DFT results

LiBiO2 in R-3m was studied in SevenNet-l3i5 (machine-learned potential), where its unit cell volume (hexagonal axes, Z = 3) equals 165.1 Å³. Within HSE06+D3(BJ), TiPt3S6Te2 in P3m1 is found to have a volume of the conventional unit cell of 227.9 Å³ and a number of formula units Z of 1. Within r2SCAN+U, NdCr19O48 in R3 is found to have a conventional cell volume (hexagonal axes) of 3031 Å³, a number of atoms in the cell of 204 and a volume per atom of 14.86 Å³. Within PBEsol, YZrCu2Ga2 in P-6m2 is found to have a volume of the unit cell of 104.5 Å³ and a number of formula units Z of 1. Within r2SCAN+U, RbTl2PuCl6 in P21/c is found to have a conventional cell volume (Z = 2) of 678.8 Å³. Within PET-MAD-S 1.6 (machine-learned potential), La12Zn3Al in P4/mmm, tetragonal is found to have a conventional cell volume of 475.9 Å³ and a number of atoms in the cell of 16. Within r2SCAN, TiBeB in Imma, orthorhombic is found to have a unit cell volume of 117.8 Å³, a number of atoms in the cell of 12 and a volume per atom of 9.820 Å³. KLiTe in P4/nmm, tetragonal was studied in rev-vdW-DF2, where its cell volume V equals 176.8 Å³ and its number of atoms in the cell equals 6. tantalum dioxide (TaO2) in Pa-3, cubic was studied in PBEsol, where its cell volume V equals 127.3 Å³, its number of formula units Z equals 4 and its volume per atom equals 10.61 Å³. Within r2SCAN+rVV10, Si4SeS in P-1 is found to have a volume of the conventional unit cell (12 atoms) of 264.6 Å³. InSAt in P2_1/c, monoclinic was studied in r2SCAN+rVV10, where its unit-cell volume (Z = 4) equals 407.5 Å³ and its volume per atom equals 33.96 Å³. LiIn3P2Te2 in P-4m2, tetragonal was studied in PET-MAD-S 1.6+D3(BJ) (machine-learned potential), where its cell volume V (Z = 1) equals 227.6 Å³. Ta6MoPd in I4/mmm, tetragonal was studied in r2SCAN, where its cell volume equals 276.3 Å³, its number of formula units Z equals 2 and its volume per atom equals 17.27 Å³. Within r2SCAN, monoclinic lithium metaborate is found to have a unit cell volume (Z = 4) of 146.1 Å³. RuMoCN in P-6m2, hexagonal was studied in PBEsol, where its unit-cell volume (8 atoms) equals 78.95 Å³. Within r2SCAN, Ag4AlGa in Pm is found to have a conventional cell volume (6 atoms) of 99.94 Å³. Within PBEsol, CsLiCdTe2 in I-4m2 is found to have a cell volume (Z = 2) of 326.8 Å³. Within PBEsol, Ga3AlBSb5 in R3m is found to have a unit cell volume (hexagonal axes) of 794.4 Å³, a number of atoms in the cell of 30 and a volume per atom of 26.48 Å³. Within r2SCAN, LiHf2TaN4 in P4/mmm, tetragonal is found to have a unit cell volume (Z = 1) of 85.20 Å³ and a volume per atom of 10.65 Å³. rock-salt ZrN in Fm-3m was studied in MS2, where its conventional cell volume (8 atoms) equals 95.66 Å³. Within rigid-ion Morse (force field), Ca2TiSiO6 in P4/mmm, tetragonal is found to have a conventional cell volume of 105.0 Å³, a number of atoms in the cell of 10 and a volume per atom of 10.50 Å³. Within vdW-DF-cx, selenium dioxide (SeO2) in P2_1/c, monoclinic is found to have a unit-cell volume (Z = 4) of 191.0 Å³ and a volume per atom of 15.92 Å³. Tl2Cd2(SO4)3 in P213 was studied in r2SCAN+rVV10, where its cell volume equals 1078 Å³, its number of atoms in the cell equals 76 and its volume per atom equals 14.19 Å³. Rh5Ga2Ge in Pbam, orthorhombic was studied in r2SCAN, where its unit-cell volume (16 atoms) equals 220.5 Å³. YInSe3 in Cmc2_1, orthorhombic was studied in HSE06+D3, where its volume of the unit cell equals 531.2 Å³, its number of atoms in the cell equals 20 and its volume per atom equals 26.56 Å³. Within MS1, Li3LaSb2 in P-3m1, trigonal is found to have a unit cell volume of 137.0 Å³ and a number of formula units Z of 1. Within r2SCAN+rVV10, NbW3 in P2/m, monoclinic is found to have a cell volume of 64.69 Å³ and a number of formula units Z of 1. Within r2SCAN+rVV10, BaAg2TiF8 in P2/m is found to have a conventional cell volume of 182.2 Å³ and a number of atoms in the cell of 12. Within PBEsol, Mo6SnGa in P4/mmm, tetragonal is found to have a unit cell volume (Z = 1) of 125.2 Å³ and a volume per atom of 15.65 Å³. SrIrAl4Si2 in P4/mmm, tetragonal was studied in r2SCAN-L, where its unit cell volume equals 147.1 Å³ and its number of atoms in the cell equals 8. Within r2SCAN, SnSb4O12 in I4/mmm, tetragonal is found to have a unit cell volume of 433.5 Å³ and a number of formula units Z of 2. BaY2ZnO5 in I4/mcm was studied in r2SCAN, where its unit cell volume equals 488.9 Å³, its number of atoms in the cell equals 36 and its volume per atom equals 13.58 Å³.